Computed values

According to DFT (r2SCAN), interstitial N in Ni2GeSi (P21/m) has a V(host + one N atom) − V(host) of 10.1 Å³ and a Δμ_tot of the cell upon incorporation of a single N atom of 0.00 μ_B.